Calculated properties

Compound, Space group, Theory, Remark, Result
trigonal Li2Mg3C9Cl8, P-3m1, r2SCAN+rVV10, -, total spin moment 0.00 μB per formula unit
tetragonal CaBeSiS4, I-4, GGA-PBE, -, magnetic moment 0.00 μB per formula unit
IrGeAs, Pmn21, r²SCAN, -, total spin moment 0.00 μB per formula unit
orthorhombic Ti2N2IBr, Pmmn, rev-vdW-DF2, -, net magnetic moment 0.00 μB per formula unit
orthorhombic MnCo3Te2Se2, Cmm2, r²SCAN, another spin order may be lower, net moment per formula unit 10.29 μB
monoclinic Hf2VS2Se4, Cm, r2SCAN+D3(BJ), another spin order may be lower, total magnetic moment 1.16 μB/formula unit
tetragonal Pb2CuFeO3S, P4/nmm, GGA-PBEsol, doubtful: a reported test of magnetic order or of stability may not show what is said of it; another spin order may be lower, net magnetic moment 4.13 μB/formula unit
Sr3Ca3(BO3)4, R32, r²SCAN, -, total spin moment 0.00 μB/formula unit
tetragonal MnSn2O6, P4_2/mnm, r2SCAN+U, -, magnetic moment 3.00 μB per formula unit
orthorhombic BaZn, Cmcm, r²SCAN, -, magnetic moment 0.00 μB per formula unit
hexagonal tantalum diboride, P6_3/mmc, r²SCAN, -, net moment 0.00 μB/formula unit
orthorhombic YHf2VO8, I222, r²SCAN, -, total magnetization 0.00 μB per formula unit
hexagonal delafossite YCuO2, -, r2SCANh, -, net moment 0.00 μB/formula unit
hexagonal U2Co3Si, P6_3/mmc, OFR2, -, net moment per formula unit 0.45 μB
orthorhombic BeV2O6, C222, GGA-PBE, -, net magnetic moment 0.00 μB/formula unit
Ag3SeBr, R3m, r2SCAN+rVV10, -, net magnetic moment 0.00 μB/formula unit
(H3O)2(N2O5)(NO3)2, P-1, r2SCAN+rVV10, -, total magnetic moment 0.00 μB per formula unit
rhombohedral Al2(CN2)3, R-3c, r2SCAN+rVV10, -, total spin moment 0.00 μB/formula unit
orthorhombic CoNi4, Immm, HISS, doubtful: the cell isn't fully relaxed; another spin order may be lower, net moment per formula unit 5.92 μB
PrSeCl, P4/nmm, LC-ωPBE, another spin order may be lower, magnetic moment 2.00 μB/formula unit
Ni9Bi, I4/mmm, r²SCAN, the magnetic order is undecided, net moment 5.98 μB/formula unit
tetragonal Co4Pd4PtNi4, I4/m, GGA-PBEsol, another spin order may be lower, net magnetic moment 11.75 μB/formula unit
cubic CsRbKSb, F-43m, r2SCAN+rVV10, -, total magnetization 0.00 μB per formula unit
orthorhombic HoPt2Si, Pnma, r²SCAN, 4f moments left out, total magnetic moment per formula unit 0.00 μB